Calculated properties

When F-43m ScNiSb(110) on Pnma GeSe(001) is calculated with r2SCAN+rVV10 with HSE06 band edges, the valence band offset E_v(ScNiSb) − E_v(GeSe) is 0.04 eV and the conduction band offset E_c(ScNiSb) − E_c(GeSe) is -0.93 eV.
We ran SevenNet-l3i5 (machine-learned potential) on the cesium rubidium sodium phosphide CsRb3Na2P2 in P3m1, no. 156 and found that its aggregate shear-wave velocity V_S is 1.717 km s⁻¹ and its Debye characteristic temperature from elastic data is 172.4 K.